At the HSE06+D3 level, YBiSe3 in R3m shows a volume of the unit cell (hexagonal axes, Z = 3) of 403.6 Å³ and a volume per atom of 26.91 Å³. According to r2SCAN+rVV10, As3Cs6In in P21/m has a cell volume (20 atoms) of 780.8 Å³. At the DFT (LDA) level, Al2N4ScY in P2/m shows a unit cell volume (8 atoms) of 82.13 Å³. According to DFT-r2SCAN, Ge2Pt3 in P-3m1 has a cell volume of 85.24 Å³, a number of formula units Z of 1 and a volume per atom of 17.05 Å³. At the DFT-PBE level, AgIn4Ni in I422 shows a volume of the unit cell of 251.6 Å³, a number of formula units Z of 2 and a volume per atom of 20.97 Å³. According to DFT (LDA), Ge2Bi4Se3Te5 in R3m has a volume of the unit cell (hexagonal axes) of 1233 Å³ and a number of formula units Z of 3. At the DFT-r2SCAN level, CrH3K in Pm-3m shows a cell volume (5 atoms) of 58.65 Å³ and a volume per atom of 11.73 Å³. According to DFT-r2SCAN, N2NbTi in P4/mmm has a cell volume (Z = 1) of 40.64 Å³. At the DFT-HSE06 level, CuLiO in I4/mmm shows a unit cell volume (24 atoms) of 274.1 Å³. At the PET-OMat-S (machine-learned potential) level, CHf2N2V in P3m1 shows a volume of the conventional unit cell of 65.99 Å³, a number of formula units Z of 1 and a volume per atom of 11.00 Å³. At the DFT-r2SCAN level, GeLi2RaSe4 in I-42m shows a conventional cell volume of 429.6 Å³, a number of formula units Z of 2 and a volume per atom of 26.85 Å³. At the DFT-r2SCAN level, Ba4Bi3O12Pb in P4/m shows a unit-cell volume of 327.2 Å³, a number of formula units Z of 1 and a volume per atom of 16.36 Å³. According to r2SCAN+rVV10, ScMg3TiSb4 in P3 has a unit cell volume of 1842 Å³ and a number of formula units Z of 8. According to DFT-PBE, Cu2Eu2NaP3 in R-3m has a volume of the unit cell (hexagonal axes) of 493.7 Å³, a number of atoms in the cell of 24 and a volume per atom of 20.57 Å³. At the DFT (LDA) level, AsBIn3P3 in Amm2 shows a conventional cell volume of 347.7 Å³ and a number of formula units Z of 2. At the DFT-r2SCAN level, Sb3Sn in I4/mmm shows a unit-cell volume of 233.1 Å³, a number of formula units Z of 2 and a volume per atom of 29.14 Å³. At the PBE0 level, BaO8SeV2 in Pnma shows a unit cell volume of 692.6 Å³ and a number of formula units Z of 4. At the r2SCAN+rVV10 level, HfZr2Zn3 in P4/mmm shows a unit cell volume (Z = 1) of 107.4 Å³. According to DFT-r2SCAN, O2Sn in P3221 has a cell volume V of 150.5 Å³ and a number of atoms in the cell of 9. At the DFT-PBE level, Cr7Cd2Sn6 in P2/m shows a conventional cell volume (Z = 1) of 301.4 Å³. According to DFT-r2SCAN, Nb8AsS in P4mm has a unit cell volume (Z = 1) of 178.5 Å³ and a volume per atom of 17.85 Å³. According to HISS, C3NbTa4V in P3m1 has a cell volume V of 118.2 Å³ and a number of formula units Z of 1. At the DFT-PBEsol level, Mg2S3SeTe4Zn6 in Fmm2 shows a volume of the unit cell of 1581 Å³, a number of formula units Z of 4 and a volume per atom of 24.70 Å³. According to r2SCAN+rVV10, PaRb2Se6Ta in P21/c has a unit cell volume (40 atoms) of 1188 Å³.